Computed values

| compound | space group | method | result |
|---|---|---|---|
| CsRbK2Cd4As4 | C2/m, No. 12 | DFT (r2SCAN) | minimum first-shell distance around Rb 3.807 Å; longest Rb bond length in the first coordination shell 3.875 Å |
| Ti3Au2Al3 | Pmmm | DFT (r2SCAN) | DOS at E_F with SOC 0.39 per eV per atom |